Computed values

r2SCAN + SOC gives MnPd<sub>4</sub>Sb (C2/m, No. 12) a magneto-crystalline anisotropy energy E<sub>MCA</sub> of 0.029 meV per magnetic atom. r2SCAN + SOC gives Ti<sub>2</sub>Fe<sub>2</sub>Zn (Immm, No. 71) a magneto-crystalline anisotropy energy E<sub>MCA</sub> of 0.015 meV per magnetic atom, a dimensionless magnetic hardness (κ) of 1.21, a theoretical maximum energy product of 12 kJ/m³ and a magnetization due to electron spin of 0.24 T. r2SCAN + SOC gives Ca<sub>2</sub>CrNbO<sub>6</sub> (Fm-3m, No. 225) a magneto-crystalline anisotropy energy E<sub>MCA</sub> of -0.011 meV per magnetic atom. r2SCAN + SOC gives Fe<sub>4</sub>Rh (R-3m, No. 166) a magneto-crystalline anisotropy energy E<sub>MCA</sub> of -0.018 meV per magnetic atom and a magnetization due to electron spin of 2.30 T. Experimentally, Fe0.8Rh0.2 (alloy) has a saturation moment per atom of 2.42 μB.